crystal  symmetry  system  theory  remark  hole mass (harmonic mean over directions) [m_e]
rhombohedral H12O9TeZn  R3  P = 3 GPa  TPSS  doubtful  3.462